DFT results

compound & space group & theory & result \\
\hline
PdCu4Au & P2_1/m, monoclinic & r²SCAN & field gradient Vzz (Pd) 1.12 ×10²¹ V/m²; field gradient's asymmetry (Pd) 0.82; quadrupole coupling size (Pd) 17.9 MHz; highest NQR line (Pd) 4.89 MHz \\
SrScPd2Al & I-4m2, tetragonal & r²SCAN & field gradient Vzz (Sr) 5.06 ×10²¹ V/m²; field gradient's asymmetry (Sr) 0.00; quadrupole coupling size (Sr) 37.3 MHz; highest NQR line (Sr) 6.22 MHz; field gradient Vzz (Sc) 3.40 ×10²¹ V/m²; field gradient's asymmetry (Sc) 0.00 \\